| Formula | Space group | Method | DOS at the Fermi level [per eV per atom] |
|---|---|---|---|
| Y2ZrRh3 | P-3m1 | DFT (r2SCAN) | 0.58 |
| Ca₃PdAu | P2₁/c, No. 14 | DFT (r2SCAN) | 0.54 |
| Ba₃Ag₂Ga₄ | C2/m, No. 12 | DFT (r2SCAN) | 0.50 |
| Nb₅Zn | P4/mmm, No. 123 | DFT (r2SCAN) | 0.95 |